[r2SCAN] K5NaF6 (C2/m): cell volume (Z = 2) = 424.1 Å³
[PET-OMat-S (machine-learned potential)] Li3Cr2MoO6 (C2/m): unit-cell volume = 234.0 Å³, number of atoms in the cell = 24
[r2SCAN] SrFe2O4 (P2_1/m): cell volume (14 atoms) = 182.3 Å³, volume per atom = 13.02 Å³
[r2SCAN] WNi5Rh6 (C2/m): cell volume V (24 atoms) = 306.0 Å³
[PBE+D3(BJ)] PbF4 (I4/mmm): conventional cell volume (Z = 2) = 154.2 Å³
[PET-MAD-S 1.6 (machine-learned potential)] face-centered cubic Au: volume of the unit cell = 71.27 Å³, number of atoms in the cell = 4
[PBEsol] Sr2SnPbO6 (Cm): cell volume V = 311.9 Å³, number of formula units Z = 2, volume per atom = 15.59 Å³
[PBEsol] Zr24IrO47 (P1): cell volume V = 845.3 Å³, number of formula units Z = 1, volume per atom = 11.74 Å³
[PBEsol] Ga3Te4 (C2/m): cell volume V = 384.9 Å³, number of atoms in the cell = 14
[r2SCAN+rVV10] Ti4Te5 (P-1): volume of the conventional unit cell = 443.2 Å³, number of atoms in the cell = 18, volume per atom = 24.62 Å³
[r2SCAN+rVV10] RbFeMo2O8 (P-3m1): cell volume V (Z = 1) = 204.0 Å³
[r2SCAN] Tl2HfCl4Br2 (C2/m): unit cell volume = 536.9 Å³, number of atoms in the cell = 18, volume per atom = 29.83 Å³
[PBEsol] GaAl2B2Sb5 (R3m): unit cell volume (hexagonal axes, Z = 3) = 729.5 Å³
[vdW-DF3-opt2] CsTlHfF6 (P312): cell volume (Z = 1) = 204.2 Å³
[r2SCAN+U+rVV10] In2MoO6 (P42/mnm): cell volume (Z = 2) = 219.6 Å³
[HSE03+SOC] Ti4N3O (Cmmm): cell volume (Z = 2) = 151.1 Å³, volume per atom = 9.447 Å³